Computed values

Task: estimate the r²SCAN result for triclinic CaLa₂IrO₆ [P1̄, No. 2].
Answer: conventional cell volume (20 atoms) 300.8 Å³